Computed values

Within r²SCAN+D3(BJ)-ATM, KRbH2F4 in #97 (at 2 GPa) is found to have a lowest Γ-point phonon frequency excluding acoustic modes (imaginary reported as negative) of 70.74 cm^-1, an average high-frequency dielectric constant of 1.953, an orientationally averaged refractive index in the long-wavelength limit of 1.397 and a birefringence (ne − no) of -0.018.
Within r²SCAN+DMFT at 600 K with a fixed double counting, Sr3NiPd8 in #187 (double counting: fixed, bands: r2scan, kelvin: 600) is found to have a spectral weight on magnetic ions normalised to the total at the poorer edge of the DMFT energy gap, assigned 0 if there is no gap or a broad band sets it of 0.00 %.
Within r²SCAN with spin–orbit coupling, holes in Bi3TaO7 in P-1 is found to have a Seebeck coefficient S at T = 900 K and doping concentration 1e+18 cm⁻³ of 737 μV K⁻¹, a Seebeck coefficient S at T = 900 K and doping concentration 1e+19 cm⁻³ of 539 μV K⁻¹, a Seebeck coefficient S at T = 900 K and doping concentration 1e+20 cm⁻³ of 342 μV K⁻¹ and a Seebeck coefficient S at T = 900 K and doping concentration 1e+21 cm⁻³ of 150 μV K⁻¹.
Within PET-OMat-S (machine-learned potential), Co4RhNiAl6 in #44 (+1% uniaxial strain along [001], other dimensions held) is found to have an elastic strain energy of 1.144 meV per atom and an applied uniaxial stress (σ > 0 for tension) of 2.999 GPa.